{"formula": "HfZrON2", "sg": "I4mm", "xc": "DFT-r2SCAN", "electron effective mass m* [m_e]": 0.39}
{"formula": "SrTi(AsO4)2", "sg": "P-3", "xc": "DFT-r2SCAN", "electron effective mass m* [m_e]": 3.10}
{"formula": "beta-CuCNS", "sg": "#160", "case": "+1.6% strain along the [112̄0] axis, no transverse cell relaxation", "xc": "DFT-r2SCAN", "remark": "doubtful", "electron effective mass m* [m_e]": 1.67}
{"formula": "GaAl₂As₂Bi", "sg": "#119", "xc": "DFT-PBEsol", "remark": "doubtful: the gap is so narrow that the bands may be inverted", "electron effective mass m* [m_e]": 0.02}
{"formula": "InHfF5", "sg": "P21/c", "xc": "DFT-r2SCAN", "electron effective mass m* [m_e]": 1.80}
{"formula": "RbLiMoO₄", "sg": "#82", "xc": "AM05", "electron effective mass m* [m_e]": 2.22}
{"formula": "Ga₃AlN₄", "sg": "#156", "case": "+1.6% uniaxial strain parallel to [0001]", "xc": "GLLB-SC", "electron effective mass m* [m_e]": 0.22}
{"formula": "RbScIn₂I₆", "sg": "#146", "xc": "DFT-r2SCAN", "remark": "doubtful", "electron effective mass m* [m_e]": 3.56}
{"formula": "tetragonal scheelite BiVO₄", "case": "+1.6% (001) biaxial strain", "xc": "TASK", "electron effective mass m* [m_e]": 1.25}
{"formula": "CH₃KN₂O", "sg": "#61", "xc": "r²SCAN+rVV10", "electron effective mass m* [m_e]": 0.74}
{"formula": "Cd₂Pb₂S₃Te", "sg": "#160", "xc": "DFT-PBEsol", "remark": "doubtful", "electron effective mass m* [m_e]": 0.27}
{"formula": "Ca2Cu4Se3S", "sg": "Cm", "xc": "r²SCAN-L", "electron effective mass m* [m_e]": 0.16}